First-principles data

Y6AlGaSe4 (C2/m), +0.5% biaxial strain in the (001) plane by DFT (r2SCAN) => lowest optical phonon at the zone centre (negative if imaginary) 85.92 cm⁻¹
IrTa (P4/nmm) by PET-OMat-S (machine-learned potential) => lowest optical phonon at the zone centre (negative if imaginary) 82.54 cm⁻¹
ScPt5Al2 (I4/mmm) by PET-OMat-S (machine-learned potential) => lowest optical phonon at the zone centre (negative if imaginary) 74.07 cm⁻¹
Nb5Fe (P4/mmm) by MACE-MPA-0 (machine-learned potential) => lowest optical phonon at the zone centre (negative if imaginary) 65.55 cm⁻¹
AgHfNbO5 (C2/c) by HISS => lowest optical phonon at the zone centre (negative if imaginary) -45.35 cm⁻¹
2H-Ag, (11-20) plane strained biaxially by +2%, remaining dimensions unchanged by DFT-LDA => lowest optical phonon at the zone centre (negative if imaginary) 59.62 cm⁻¹
Zn3S2Te (Imm2) by DFT-LDA => lowest optical phonon at the zone centre (negative if imaginary) 64.59 cm⁻¹
Ta2Se (P4/nmm) by r2SCAN+D3(BJ) => lowest optical phonon at the zone centre (negative if imaginary) 43.98 cm⁻¹
Sn3BaO4 (P-62c) by DFT (PBEsol) => lowest optical phonon at the zone centre (negative if imaginary) 56.53 cm⁻¹, mean electronic relative permittivity 6.406, long-wavelength refractive index (mean over directions) 2.531
GeSiCSn (P-4m2) by DFT (r2SCAN) => lowest optical phonon at the zone centre (negative if imaginary) 51.87 cm⁻¹
BSe (Fmm2) by r2SCAN+rVV10 => lowest optical phonon at the zone centre (negative if imaginary) 122.6 cm⁻¹
scheelite-type BaWO4 (I41/a), +3.6% shear strain between [110] and [001] by DFT (PBEsol) => lowest optical phonon at the zone centre (negative if imaginary) 57.62 cm⁻¹
tetragonal zircon BiVO4 (I41/amd) by hybrid DFT (HSE06) => lowest optical phonon at the zone centre (negative if imaginary) 56.68 cm⁻¹
NiPt2Mo (P4/mmm) by DFT (PBEsol) => lowest optical phonon at the zone centre (negative if imaginary) 91.22 cm⁻¹
GaRh2Mn (Fm-3m) by MACE-MPA-0 (machine-learned potential) => lowest optical phonon at the zone centre (negative if imaginary) 184.3 cm⁻¹
In2Cu2Se3S (C2), at 4 gigapascals by DFT (r2SCAN) => lowest optical phonon at the zone centre (negative if imaginary) 53.70 cm⁻¹